Be₁₃C₅N₂ (I4̄m2) by r2SCAN => cell volume (Z = 2) 272.0 Å³
Mg₃Cd₂S₃Se₂ (R3m) by r2SCAN => unit cell volume (hexagonal axes, 30 atoms) 752.5 Å³
Nb5Pt (Cmmm) by HSE06 => volume of the unit cell (Z = 2) 206.5 Å³, volume per atom 17.20 Å³
Li3CuMn2Te4 (P-42m) by r2SCAN => volume of the unit cell 255.6 Å³, number of atoms in the cell 10